First-principles data

Task: estimate the r2SCAN+rVV10 result for Ca9YCu8O16Cl4 (#65).
Answer: weighted surface energy of the Wulff shape 0.55 J/m², largest {hkl} Wulff area fraction 71 % and crystal elongation from the Wulff construction 1